First-principles data

Formula & Symmetry & Case & Theory & Remark & Result \\
\hline
FeScIn2O6 & R3 & - & r2SCAN+U & - & K/G 2.40; P-wave velocity V_P 6.93 km/s; transverse speed of sound 3.59 km/s; average sound velocity 4.02 km/s; Debye characteristic temperature 525 K; glass limit of κ_lat 1.5 W m⁻¹ K⁻¹ \\
MgMn3O7 (magnesium manganese oxide) & R-3 & - & r2SCAN+U & - & valence-band effective DOS at 300 K 3.7e+20 cm^-3; energy separation to the next valence band of the same spin 0.03 eV; energy separation between the spin-up and spin-down valence-band maxima 0.27 eV \\
Ru-Pt-Al compound Ru3PtAl4 & R-3m & (0001)-plane biaxial strain: +1.5% & PET-OMat-S (machine-learned potential) & - & atomic volume 14 Å³/atom \\
CsCu5Se3 (cesium copper selenide) & Pmma & - & r2SCAN & - & conduction-band density-of-states effective mass 0.38 m₀; electron effective density of states (Nc) at 300 K 6e+18 cm^-3; energy of the next conduction band above the lowest one 0.59 eV; valence-band hole effective mass 0.49 m₀; density of states effective mass of holes 1.6 m₀; valence-band effective DOS at 300 K 5.1e+19 cm^-3 \\
CaRh2Ga2B (calcium rhodium gallium boride) & P4/mmm & - & r2SCAN & - & unscreened free-electron (Drude) plasma energy 3.36 eV; lowest principal unscreened plasma frequency 2.91 eV; lowest plasmon energy 14.81 eV; solar absorptivity of the opaque material 49 %; visible light transmission (VLT) through a 10 nm film 38 %; spectral extent of optical hyperbolicity 0.00 eV \\
ZnBeSe2 (zinc beryllium selenide) & Cm & (30-1) surface plane, terminated by Zn2Be2Se3 over Se, from the bulk band edges & r2SCAN & - & E_vac − E_VBM 6.0 eV \\
magnesium indium selenide & R-3m & - & r2SCAN+rVV10 & - & dν/dP of the highest-wavenumber mode 4.9 cm-1/GPa; mode gamma of the highest-energy phonon 0.59; minimum mode Grüneisen parameter for frequencies at or above 50 cm-1 0.5; volumetric elastic modulus 33 GPa \\
ScPtP (scandium platinum phosphide) & P-62m & - & r2SCAN & - & intensity reflection coefficient at 450 nm 46 %; intensity reflection coefficient at 550 nm 46 %; intensity reflection coefficient at 633 nm 46 %; intensity reflection coefficient at 650 nm 46 % \\
Mn-Ni-Al compound MnNiAl2 & P4/mmm & - & SevenNet-0 (machine-learned potential) & without LO-TO splitting & highest phonon wavenumber at q = 0 (without LO–TO splitting) 323 1/cm \\
Hg3ZnS4 (mercury zinc sulfide) & I-42m & - & r2SCAN+rVV10 & - & atomic volume 24 Å³/atom \\
ZnBeS2 & I-42d & electrons & HSE06 with spin–orbit coupling & - & S at carrier concentration 1e+18 cm⁻³ and T = 900 K -565 μV/K; S at carrier concentration 1e+19 cm⁻³ and T = 900 K -370 μV/K; S at carrier concentration 1e+20 cm⁻³ and T = 900 K -202 μV/K; S at carrier concentration 1e+21 cm⁻³ and T = 900 K -87 μV/K \\
Ge3Te4 & R-3m & - & Boltzmann equation in r2SCAN+rVV10 & without scattering by electrons; metallic, and in good metals electrons carry most of the heat; the lattice part leaves out scattering by electrons, so may be too high & electronic thermal conductivity at 300 K from the Wiedemann–Franz law (r2SCAN) 10.00 W m⁻¹ K⁻¹; κ_lat along the lowest-conductivity axis (T = 300 K, r2SCAN+rVV10) 0.567 W m⁻¹ K⁻¹ \\